Calculated properties

## Bi₃S₃O₂ (space group I4/mmm)
r2SCAN+D3(BJ)-ATM results
calculated band gap: 0.56 eV

## zincblende CdTe (space group F-43m)
HSE06+D3 results
calculated band gap: 1.69 eV
observed: band gap = 1.45 eV (bulk)